## tetragonal CaSeO4 (No. 88), electrons
r2SCAN+SOC results
maximum power factor per unit relaxation time (PF/τ) at 300 K: 3.0 ×10¹⁰ W/(m K² s)
maximum power factor per unit relaxation time (PF/τ) at 600 K: 8.2 ×10¹⁰ W/(m K² s)
maximum power factor per unit relaxation time (PF/τ) at 900 K: 15 ×10¹⁰ W/(m K² s)

## triclinic C9H6O7Sr (No. 2)
r2SCAN+rVV10 results
shear modulus of elasticity: 12.9 GPa
elastic modulus: 33.3 GPa
negative ratio of transverse to axial strain: 0.29
ρ_calc: 2.23 g/cm^3
bulk modulus of elasticity: 20.3 GPa
universal anisotropy index (5G_V/GR + KV/KR − 6): 7.0

## melt-quenched amorphous Te0.78Ge0.22
r2SCAN with HSE06's shift results
remark: a learned potential made the glass; this method failed a lab check: Tauc gap, between like materials
calculated Tauc gap: 0.606 eV

## orthorhombic Ba2Y3Si2O8F5 (No. 32), (100) surface, top layer F, then O
r²SCAN results
specific surface energy: 1.13 J/m²